Simulation summary

Task: estimate the PBEsol+DMFT result for NbZn (P4/mmm).
Answer: Sommerfeld parameter γ 2.600 mJ/(mol K²)

Q: What does PBEsol+DMFT give for molybdenum diarsenide (MoAs2) (C2/m)?
A: The Sommerfeld parameter γ is 2.694 mJ/(mol K²).

Task: estimate the r²SCAN result for FeHf8Te6 (Pmmn).
Answer: distance to the convex hull 24 meV per atom, atomisation energy per atom 5.29 eV atom⁻¹, DOS at E_F 0.50 per eV per atom, unenhanced Sommerfeld coefficient γ 17.5 mJ/(mol K²), volumetric mass density 9.95 g/cm^3 and DFT+SOC formation energy -0.671 eV atom⁻¹

Q: What does r²SCAN+U give for glaserite-type Na3Fe(PO4)2?
A: The heat capacity C_v at 50 K is 38 J/(mol K), the heat capacity C_v at 100 K is 112 J/(mol K), the heat capacity C_v at 200 K is 199 J/(mol K), the heat capacity C_v at 298 K is 246 J/(mol K), the heat capacity C_v at 600 K is 309 J/(mol K) and the heat capacity C_v at 1000 K is 333 J/(mol K).

Q: What does r²SCAN give for CaMgGa6 (Pmm2)?
A: The distance to the convex hull is 116 meV per atom, the atomisation energy per atom is 2.81 eV atom⁻¹, the DOS at E_F is 0.31 per eV per atom, the unenhanced Sommerfeld coefficient γ is 5.92 mJ/(mol K²) and the volumetric mass density is 5.08 g/cm^3.

Q: What does PBEsol+DMFT give for Cu3Co (Pm-3m)?
A: The Sommerfeld parameter γ is 11.348 mJ/(mol K²).

Q: What does PBEsol+DMFT give for a (010)-cut slab of manganese tetraboride (MnB4) (about 11 Å thick, with C for the outermost B)?
A: The Sommerfeld parameter γ is 10.760 mJ/(mol K²).

Q: What does PBEsol+DMFT give for CoPt3Al4 (R3)?
A: The Sommerfeld parameter γ is 17.832 mJ/(mol K²).

Task: estimate the PET-MAD, harmonic, at constant volume, on a structure that the potential relaxed and DFT didn't result for Sn3SiO5 (C2).
Answer: MLIP harmonic C_V(298 K) 175.5 J/(mol K)

Q: What does r²SCAN give for Tb4FeGa6Ge6 (Im-3m)?
A: The heat capacity C_v at 50 K is 170 J/(mol K), the heat capacity C_v at 100 K is 318 J/(mol K), the heat capacity C_v at 200 K is 393 J/(mol K), the heat capacity C_v at 298 K is 410 J/(mol K), the heat capacity C_v at 600 K is 420 J/(mol K) and the heat capacity C_v at 1000 K is 423 J/(mol K).

Task: estimate the PBEsol+DMFT result for Hf2TiGa2 (P4/mbm).
Answer: Sommerfeld parameter γ 22.955 mJ/(mol K²)

Task: estimate the r²SCAN+rVV10 result for AgOTf (AgCSO3F3) (R-3).
Answer: phonon entropy at 50 K 49.5 J/(mol K), phonon entropy at 100 K 99.0 J/(mol K), phonon entropy at 200 K 171.0 J/(mol K), phonon entropy at 298 K 225.9 J/(mol K), phonon entropy at 600 K 345.6 J/(mol K) and phonon entropy at 1000 K 449.1 J/(mol K)

Task: estimate the r²SCAN result for LaYPtZn (Amm2).
Answer: distance to the convex hull 60 meV per atom, atomisation energy per atom 4.60 eV atom⁻¹, DOS at E_F 0.88 per eV per atom, unenhanced Sommerfeld coefficient γ 8.32 mJ/(mol K²), volumetric mass density 8.26 g/cm^3 and DFT+SOC formation energy -0.784 eV atom⁻¹

Q: What does r²SCAN give for BaAl4Sb2O12 (I4/m)?
A: The phonon entropy at 50 K is 15 J/(mol K), the phonon entropy at 100 K is 55 J/(mol K), the phonon entropy at 200 K is 163 J/(mol K), the phonon entropy at 298 K is 276 J/(mol K), the phonon entropy at 600 K is 543 J/(mol K) and the phonon entropy at 1000 K is 770 J/(mol K).

Task: estimate the r²SCAN result for ScNiPdPt (Pmmm).
Answer: distance to the convex hull 21 meV per atom, atomisation energy per atom 5.42 eV atom⁻¹, DOS at E_F 0.72 per eV per atom, unenhanced Sommerfeld coefficient γ 6.84 mJ/(mol K²), volumetric mass density 11.44 g/cm^3 and DFT+SOC formation energy -0.796 eV atom⁻¹

Task: estimate the r²SCAN result for SrZnSn (P63/mmc).
Answer: distance to the convex hull 19 meV per atom, atomisation energy per atom 2.78 eV atom⁻¹, DOS at E_F 0.24 per eV per atom, unenhanced Sommerfeld coefficient γ 1.71 mJ/(mol K²), volumetric mass density 5.29 g/cm^3 and DFT+SOC formation energy -0.601 eV atom⁻¹